Simulation summary

At the MACE-MPA-0 (machine-learned potential) level, rhombohedral Ni-Cu-Al compound NiCu2Al4 (space group R3m) shows a unit cell volume (hexagonal axes, 21 atoms) of 297.3 Å³.

At the DFT-PBE level, tetragonal GeN8Sn5 (space group I-4) shows a unit cell volume of 410.5 Å³, a number of formula units Z of 2 and a volume per atom of 14.66 Å³.

At the vdW-DF2 level, rhombohedral BaO3Sb (space group R-3) shows a unit cell volume (hexagonal axes, Z = 6) of 494.3 Å³.

At the DFT-HSE06 level, cubic Co-Al compound CoAl2 (space group Fm-3m) shows a unit cell volume of 174.7 Å³, a number of formula units Z of 4 and a volume per atom of 14.56 Å³.